First-principles data

Q: What does DFT (r2SCAN) give for tetragonal niobium boride Nb2B (I4/mcm)?
A: The C11 is 451 GPa, the C12 is 84.5 GPa, the C13 is 153 GPa, the C33 is 384 GPa, the C44 is 169 GPa and the C66 is 155 GPa.

Task: estimate the DFT (r2SCAN) result for Y2RhZn (P21/m).
Answer: C46 0.2 GPa